First-principles data

With PET-OMAD-S (machine-learned potential), we obtain for tetragonal AlNb (space group I41/amd) a lowest optical phonon at the zone centre (negative if imaginary) of 144.4 cm⁻¹, a mean linear thermal expansion coefficient at 300 K of 9.992 10⁻⁶/K, a thermal expansion coefficient across the c axis at 300 K of 12.51 10⁻⁶/K, a thermal expansion coefficient along the c axis at 300 K of 4.962 10⁻⁶/K, a mean Grüneisen parameter at 300 K of 1.773 and a heat capacity at constant pressure at 300 K of 45.98 J/(mol K). Calculations on L10 titanium monoaluminide (TiAl) with PBEsol yield a lowest optical phonon at the zone centre (negative if imaginary) of 270.8 cm⁻¹, a mean linear thermal expansion coefficient at 300 K of 9.211 10⁻⁶/K, a mean Grüneisen parameter at 300 K of 1.388, a heat capacity at constant pressure at 300 K of 46.12 J/(mol K) and an entropy at 298.15 K of 48.26 J/(mol K). As measured, TiAl (δ) has a standard entropy of 52.3 J/(mol K) (298 K). As measured, TiAl (γ, P4/mmm) has a linear thermal expansion coefficient of 11 10⁻⁶/K (polycrystal, 300 K). Calculations on tetragonal ordered CdSe0.5Te0.5 (space group P-4m2) with PBEsol yield a lowest optical phonon at the zone centre (negative if imaginary) of 37.47 cm⁻¹, a mean linear thermal expansion coefficient at 300 K of 4.562 10⁻⁶/K, a mean Grüneisen parameter at 300 K of 0.492, a heat capacity at constant pressure at 300 K of 48.54 J/(mol K) and an entropy at 298.15 K of 91.06 J/(mol K). Calculations on A15 SnV3 (space group Pm-3n) with PET-OMAD-S (machine-learned potential) yield a lowest optical phonon at the zone centre (negative if imaginary) of 90.96 cm⁻¹, a mean linear thermal expansion coefficient at 300 K of 10.11 10⁻⁶/K, a mean Grüneisen parameter at 300 K of 1.900, a heat capacity at constant pressure at 300 K of 94.16 J/(mol K) and an entropy at 298.15 K of 117.88 J/(mol K). In the lab, it shows a standard entropy of 124.7 J/(mol K) (cubic, 298 K).